Q: What does r²SCAN give for the (111) PdCuCs₂I₅ surface in P4/mmm (differently terminated) (remark: perhaps lowered by a distortion)?
A: The surface energy is 0.15 J/m2.

Task: estimate the r2SCAN+rVV10 result for the (010) AuYBaTeSe₂ surface in Cmcm (top layer Ba, then 2 Se).
Answer: surface energy 0.58 J/m2